DFT results

Formula & Symmetry & Theory & Spectral extent of optical hyperbolicity [eV] & Average imaginary part of the interband relative permittivity (800–2500 nm) \\
\hline
Ti4WIr & P-3m1 & r²SCAN & 0.00 & 46 \\
Sr5Mg4Ga & P4/mmm & r²SCAN & 0.00 & 20 \\
AgSn2Sb & R-3m & r2SCAN+rVV10 & 0.00 & 66 \\
La$_8$As$_3$SeS$_4$ & R$\bar{3}$m & r2SCAN+rVV10 & 0.00 & 3.0 \\